First-principles data

Crystal, Space group, Method, Result, measured
trigonal Zr3N2, P-3m1, DFT-r2SCAN, energy above hull 72 meV/atom; cohesive energy 6.87 eV/atom; states at Fermi level 0.50 per eV per atom; unenhanced Sommerfeld coefficient 5.90 mJ/(mol K²); density 6.92 g/cm³, -
tetragonal Nb2CoPt9, P4/mmm, DFT-r2SCAN, energy above hull 16 meV/atom; cohesive energy 6.25 eV/atom; states at Fermi level 0.35 per eV per atom; unenhanced Sommerfeld coefficient 9.8 mJ/(mol K²); density 18.08 g/cm³; formation energy with spin-orbit coupling -0.499 eV/atom, -
trigonal Zr4Sb2AsP, P-3m1, DFT-r2SCAN, energy above hull 2 meV/atom; cohesive energy 5.47 eV/atom; states at Fermi level 0.27 per eV per atom; unenhanced Sommerfeld coefficient 5.04 mJ/(mol K²); density 6.79 g/cm³; formation energy with spin-orbit coupling -1.213 eV/atom, -
orthorhombic YAgZn3, Cmcm, DFT-r2SCAN, energy above hull 62 meV/atom; cohesive energy 2.56 eV/atom; states at Fermi level 0.55 per eV per atom; unenhanced Sommerfeld coefficient 6.50 mJ/(mol K²); density 7.01 g/cm³, -
YMnNiP2, I-4m2, DFT-r2SCAN, energy above hull 154 meV/atom; cohesive energy 4.73 eV/atom; states at Fermi level 0.31 per eV per atom; unenhanced Sommerfeld coefficient 3.70 mJ/(mol K²); density 5.92 g/cm³, -
tetragonal Ca2Pd4BiSb3, P-4m2, DFT-r2SCAN, energy above hull 44 meV/atom; cohesive energy 3.76 eV/atom; states at Fermi level 0.37 per eV per atom; unenhanced Sommerfeld coefficient 8.6 mJ/(mol K²); density 7.75 g/cm³; formation energy with spin-orbit coupling -0.694 eV/atom, -
monoclinic PtIrS4, C2/m, r²SCAN+rVV10, energy above hull 64 meV/atom; cohesive energy 4.76 eV/atom; states at Fermi level 0.35 per eV per atom; unenhanced Sommerfeld coefficient 4.92 mJ/(mol K²); density 8.19 g/cm³; formation energy with spin-orbit coupling -0.427 eV/atom, -
orthorhombic Sc4GeP2, Cmcm, DFT-r2SCAN, energy above hull 61 meV/atom; cohesive energy 5.10 eV/atom; states at Fermi level 0.41 per eV per atom; unenhanced Sommerfeld coefficient 6.86 mJ/(mol K²); density 3.65 g/cm³, -
tetragonal Ca2Ni3RhSb4, P-4m2, DFT-r2SCAN, energy above hull 30 meV/atom; cohesive energy 3.95 eV/atom; states at Fermi level 0.63 per eV per atom; unenhanced Sommerfeld coefficient 14.9 mJ/(mol K²); density 6.99 g/cm³; formation energy with spin-orbit coupling -0.576 eV/atom, -
tetragonal Sc2RhPt9, P4/mmm, DFT-r2SCAN, energy above hull 28 meV/atom; cohesive energy 6.11 eV/atom; states at Fermi level 0.88 per eV per atom; unenhanced Sommerfeld coefficient 24.8 mJ/(mol K²); density 17.35 g/cm³; formation energy with spin-orbit coupling -0.708 eV/atom, -
rhombohedral Li4Cu3MnO8, R-3m, r²SCAN+U, energy above hull 50 meV/atom; states at Fermi level 0.29 per eV per atom; unenhanced Sommerfeld coefficient 11.0 mJ/(mol K²); density 4.84 g/cm³, -
tetragonal CaMnAs2, P4/nmm, DFT-r2SCAN, energy above hull 25 meV/atom; cohesive energy 3.64 eV/atom; states at Fermi level 0.16 per eV per atom; unenhanced Sommerfeld coefficient 1.56 mJ/(mol K²); density 4.83 g/cm³, -
cubic BaRh4As12, Im-3, DFT-r2SCAN, energy above hull 39 meV/atom; cohesive energy 4.00 eV/atom; states at Fermi level 0.45 per eV per atom; unenhanced Sommerfeld coefficient 17.9 mJ/(mol K²); density 7.49 g/cm³, -
orthorhombic MnFeSn, Cmcm, DFT-r2SCAN, energy above hull 130 meV/atom; cohesive energy 3.62 eV/atom; states at Fermi level 0.45 per eV per atom; unenhanced Sommerfeld coefficient 3.21 mJ/(mol K²); density 7.95 g/cm³; formation energy with spin-orbit coupling 0.097 eV/atom, -
SrLa3Co8P8, P4/mmm, DFT-r2SCAN, energy above hull 2 meV/atom; cohesive energy 4.89 eV/atom; states at Fermi level 0.54 per eV per atom; unenhanced Sommerfeld coefficient 25.6 mJ/(mol K²); density 6.32 g/cm³, -
trigonal ordered Hf0.25Zr0.75Sb, P3m1, DFT-r2SCAN, energy above hull 40 meV/atom; cohesive energy 4.93 eV/atom; states at Fermi level 0.40 per eV per atom; unenhanced Sommerfeld coefficient 1.90 mJ/(mol K²); density 7.85 g/cm³; formation energy with spin-orbit coupling -0.735 eV/atom, -
Cs2NpV3F12, C2/m, r²SCAN+U, energy above hull 47 meV/atom; states at Fermi level 0.41 per eV per atom; unenhanced Sommerfeld coefficient 17.3 mJ/(mol K²); density 4.85 g/cm³; states at Fermi level with spin-orbit coupling 0.41 per eV per atom, -
orthorhombic Ti2Ni3, Cmcm, DFT-r2SCAN, energy above hull 15 meV/atom; cohesive energy 5.08 eV/atom; states at Fermi level 0.66 per eV per atom; unenhanced Sommerfeld coefficient 7.70 mJ/(mol K²); density 7.16 g/cm³, -
tetragonal CaSc2Ni2, P4/mbm, DFT-r2SCAN, energy above hull 191 meV/atom; cohesive energy 4.07 eV/atom; states at Fermi level 0.75 per eV per atom; unenhanced Sommerfeld coefficient 8.80 mJ/(mol K²); density 4.26 g/cm³, -
orthorhombic Eu2Ir2GeC, Immm, DFT-r2SCAN, energy above hull 0.0 meV/atom; cohesive energy 5.66 eV/atom; states at Fermi level 0.59 per eV per atom; unenhanced Sommerfeld coefficient 8.28 mJ/(mol K²); density 10.34 g/cm³; formation energy with spin-orbit coupling -0.648 eV/atom, -
orthorhombic LaMg5Pt2, Immm, DFT-r2SCAN, energy above hull 13 meV/atom; cohesive energy 3.65 eV/atom; states at Fermi level 0.51 per eV per atom; unenhanced Sommerfeld coefficient 9.60 mJ/(mol K²); density 6.20 g/cm³; formation energy with spin-orbit coupling -0.658 eV/atom, -
rhombohedral Ba3Sr2Mg2, R-3m, DFT-r2SCAN, energy above hull 70 meV/atom; cohesive energy 1.86 eV/atom; states at Fermi level 1.08 per eV per atom; unenhanced Sommerfeld coefficient 17.78 mJ/(mol K²); density 3.18 g/cm³, -
hexagonal YAgGe, P-62m, DFT-r2SCAN, energy above hull 0.0 meV/atom; cohesive energy 4.34 eV/atom; states at Fermi level 0.10 per eV per atom; unenhanced Sommerfeld coefficient 0.72 mJ/(mol K²); density 7.22 g/cm³, -
trigonal K3CaCr2Cl9, P-3m1, r²SCAN+U+rVV10, energy above hull 62 meV/atom; states at Fermi level 0.06 per eV per atom; unenhanced Sommerfeld coefficient 2.0 mJ/(mol K²); density 2.50 g/cm³, -
Ag3In2Ga5, C2/c, DFT-r2SCAN, energy above hull 89 meV/atom; cohesive energy 2.70 eV/atom; states at Fermi level 0.33 per eV per atom; unenhanced Sommerfeld coefficient 7.8 mJ/(mol K²); density 7.64 g/cm³, -
orthorhombic LaCoAl4, Pmma, DFT-r2SCAN, energy above hull 0.0 meV/atom; cohesive energy 4.34 eV/atom; states at Fermi level 0.20 per eV per atom; unenhanced Sommerfeld coefficient 2.82 mJ/(mol K²); density 4.68 g/cm³, density 4.61 g/cm³ (orthorhombic)
tetragonal Sr2Pd3GaAl4, P-4m2, DFT-r2SCAN, energy above hull 68 meV/atom; cohesive energy 3.98 eV/atom; states at Fermi level 0.57 per eV per atom; unenhanced Sommerfeld coefficient 13.6 mJ/(mol K²); density 5.50 g/cm³, -
Ca4Cu2Zn3, C2/m, DFT-r2SCAN, energy above hull 43 meV/atom; cohesive energy 2.45 eV/atom; states at Fermi level 0.51 per eV per atom; unenhanced Sommerfeld coefficient 10.71 mJ/(mol K²); density 3.81 g/cm³, -
tetragonal LiTa2Ru3, P4/mmm, DFT-r2SCAN, energy above hull 0.0 meV/atom; cohesive energy 6.42 eV/atom; states at Fermi level 0.26 per eV per atom; unenhanced Sommerfeld coefficient 3.66 mJ/(mol K²); density 12.68 g/cm³; formation energy with spin-orbit coupling -0.359 eV/atom, -
tetragonal Ba4BiSbN, I4mm, r²SCAN+rVV10, energy above hull 89 meV/atom; cohesive energy 3.78 eV/atom; states at Fermi level 0.45 per eV per atom; unenhanced Sommerfeld coefficient 7.42 mJ/(mol K²); density 5.76 g/cm³; formation energy with spin-orbit coupling -1.067 eV/atom, -
Tl2PbV3F12, C2/m, r²SCAN+U, energy above hull 7 meV/atom; states at Fermi level 0.19 per eV per atom; unenhanced Sommerfeld coefficient 8.1 mJ/(mol K²); density 5.83 g/cm³; formation energy with spin-orbit coupling -2.768 eV/atom, -
hexagonal Sc6NiSe2, P-62m, DFT-r2SCAN, energy above hull 75 meV/atom; cohesive energy 4.63 eV/atom; states at Fermi level 1.02 per eV per atom; unenhanced Sommerfeld coefficient 21.69 mJ/(mol K²); density 4.58 g/cm³, -